First-principles data

When SiO2 (amorphous, fused silica) is measured, the bulk modulus is 36.6 GPa.
Task: estimate the r2SCAN, Reuss's bound at 300 K result for moganite (SiO2) [C2/c].
Answer: Reuss bulk modulus at 300 K by r2SCAN 23.3 GPa